First-principles data

| formula | space group | method | result |
|---|---|---|---|
| monoclinic ordered PdGe0.5Si0.5 | P21 | GGA-PBEsol | cell volume V 119.3 Å³; number of atoms in the cell 8 |
| tetragonal Sr2CaMg5 | I4/mmm | r²SCAN | cell volume V 503.7 Å³; number of atoms in the cell 16; volume per atom 31.48 Å³ |